DFT results

Calculations on the (010) surface of monoclinic Mn3As2 (C2/m) (3.5 Å slab) with MACE-MPA-0 (machine-learned potential) yield a surface energy σ of 1.0 J/m².
Calculations on CsScTi2O6 (Imm2) with HSE06 yield a calculated band gap Eg of 4.5 eV.
Calculations on rhombohedral Ga2Ca4As2S3 (R-3m) with r²SCAN yield a mass density of 3.58 g cm⁻³, an energy relative to competing phases of 1 meV per atom and a cohesive energy per atom of 4.30 eV per atom.
Calculations on Fe5B2 (C2/c) with r²SCAN yield a mass density of 7.31 g cm⁻³, an energy relative to competing phases of 63 meV per atom, a cohesive energy per atom of 5.25 eV per atom and a density of states at the Fermi level of 0.46 per eV per atom.